{"formula": "Co1 Fe6 Ga1 Rh4", "sg": "P2/m", "xc": "r2SCAN", "net magnetic moment [μB/formula unit]": 23.54}
{"formula": "S4 Sn1 Zr1", "sg": "P2_1/m", "xc": "r²SCAN+rVV10", "net magnetic moment [μB/formula unit]": 0.00}
{"formula": "Br2 I4 K2 Pu1", "sg": "C2/m", "xc": "r²SCAN+rVV10", "net magnetic moment [μB/formula unit]": 0.00}
{"formula": "Bi4 O5 S1", "sg": "Pca2_1", "xc": "r²SCAN+rVV10", "net magnetic moment [μB/formula unit]": 0.00}